First-principles data

[MACE-MPA-0 (machine-learned potential)] Ti₃GeTe₈ in P2 (remark: doubtful: the cell and its end members may not have kept one structure): energy of mixing ΔE_mix (reference states: GeTe₂ and TiTe₂, both in space group Pbcn) = 6.513 meV/atom